Compound; Symmetry; Functional; Remark; Total spin moment [μB per formula unit]
FeMnNiPt; P4/mmm, #123; GGA-PBEsol; another spin order may be lower; 7.01
CaRhH; P4/mmm, #123; r²SCAN; -; 0.00
post-perovskite Mn2O3; Cmcm, #63; LDA; other calculations of this phase find no net moment; 7.62
chalcopyrite CaGeN2; -; LDA; -; 0.00
ScCl2; P63/mmc, #194; r2SCAN+D4; the magnetic order is undecided; 0.00
KLaMg4Zn12N12; P312, #149; r2SCANh; -; 0.00
L12 FePd3; -; AM05; -; 4.30
LaPtSb; P63mc, #186; r2SCAN+rVV10; -; 0.00